Q: What does r2SCAN give for Mo4ZnGeC2 (#187)?
A: The bulk modulus K is 208 GPa.

Q: What does r2SCAN give for GaTiOF5 (#1)?
A: The magnetic moment is 0.00 μB/atom.

Q: What does r2SCAN give for YInGa2 (#123)?
A: The reflectivity (450 nm) is 69 %, the reflectivity (550 nm) is 71 %, the reflectivity (633 nm) is 70 % and the reflectivity (650 nm) is 70 %.

Q: What does r2SCAN give for zinc-blende CuCl (F-43m)?
A: The highest longitudinal piezoelectric constant e is 0.54 C/m2, the longitudinal piezoelectric d constant maximised over direction is 20.5 pC/N, the highest piezoelectric d constant for shear deformation is 35.5 pC/N, the hydrostatic d coefficient magnitude is 0.0 pC/N, the highest longitudinal piezoelectric coefficient g is 262 mV m/N and the maximum thickness-mode electromechanical coupling coefficient k_t² is 6.0 %.